First-principles data

MS2 predicts that InAuSb (F-43m, no. 216) has a unit cell volume (Z = 4) of 294.0 Å³. SevenNet-0 (machine-learned potential) predicts that Mn4CoRh7Al4 (P-43m, no. 215) has a unit cell volume (Z = 1) of 218.1 Å³ and a volume per atom of 13.63 Å³. r2SCAN gives LaPtGaN (P4/nmm, no. 129) a unit cell volume (Z = 2) of 141.2 Å³ and a volume per atom of 17.64 Å³. PBEsol predicts that ordered CdS0.75Te0.25 (Cmmm, no. 65) has a unit cell volume (16 atoms) of 343.9 Å³ and a volume per atom of 21.49 Å³. PBE predicts that MgHfCu (P4/nmm, no. 129) has a unit cell volume of 111.3 Å³, a number of formula units Z of 2 and a volume per atom of 18.55 Å³. r2SCAN predicts that NaTaF6 (P4_2/mcm, no. 132) has a unit cell volume of 218.7 Å³ and a number of formula units Z of 2. PET-MAD-S 1.6 (machine-learned potential) gives Ga3PAsSb (P3m1, no. 156) a unit cell volume (12 atoms) of 286.3 Å³ and a volume per atom of 23.86 Å³. PET-OMat-S (machine-learned potential) gives TaAgGa2 (P4/mmm, no. 123) a unit cell volume of 66.13 Å³ and a number of atoms in the cell of 4. r²SCAN+rVV10 predicts that BaTaNbO6 (Cm) has a unit cell volume (Z = 2) of 278.2 Å³ and a volume per atom of 15.46 Å³. PBEsol predicts that Ti2GaAl4Si (Cmmm, no. 65) has a unit cell volume of 241.1 Å³ and a number of formula units Z of 2. SevenNet-l3i5 (machine-learned potential) predicts that Ca2CdGe (Fmmm) has a unit cell volume of 829.6 Å³ and a number of formula units Z of 8. r2SCAN predicts that BaAlGeH (P3m1, no. 156) has a unit cell volume (Z = 1) of 85.95 Å³ and a volume per atom of 21.49 Å³. PBE gives rock-salt LiCl (Fm-3m) a unit cell volume (8 atoms) of 136.2 Å³. HSEsol predicts that Hg3Ga2S2Cl4 (C2/m) has a unit cell volume of 584.8 Å³ and a number of formula units Z of 2. r²SCANh gives LuInO3 (P6_3cm, no. 185) a unit cell volume (30 atoms) of 403.8 Å³. r2SCAN gives Sc3YAlN5 (I4mm, no. 107) a unit cell volume (Z = 2) of 232.6 Å³ and a volume per atom of 11.63 Å³. r2SCAN gives Ag4Zn2Ga5 (C2/m, no. 12) a unit cell volume (Z = 2) of 366.8 Å³. r²SCAN+U predicts that NaNiCr(PO4)2 (Cm) has a unit cell volume of 279.5 Å³ and a number of atoms in the cell of 26. PBE predicts that AlB2-type YB2 (P6/mmm, no. 191) has a unit cell volume (Z = 1) of 36.26 Å³. MACE-MPA-0 (machine-learned potential) predicts that La4Si3O12 (R-3) has a unit cell volume (hexagonal axes) of 634.6 Å³ and a number of atoms in the cell of 57. PBEsol predicts that TaTi2W2Mo (Amm2, no. 38) has a unit cell volume of 191.7 Å³ and a number of formula units Z of 2. PET-OMat-S (machine-learned potential) predicts that PdNiGe2 (P2_1/m, no. 11) has a unit cell volume (Z = 2) of 121.5 Å³ and a volume per atom of 15.19 Å³. MACE-MPA-0 (machine-learned potential) gives VCrIr3Ni3 (P-6m2) a unit cell volume (8 atoms) of 101.6 Å³. r2SCAN predicts that KAgC2 (P4/mmm, no. 123) has a unit cell volume (4 atoms) of 95.77 Å³.